DFT results

K3 Nb8 O21 (P6₃/mcm, No. 193) | r²SCAN | ρλ along the worst axis 68.3 ×10⁻¹⁶ Ω m²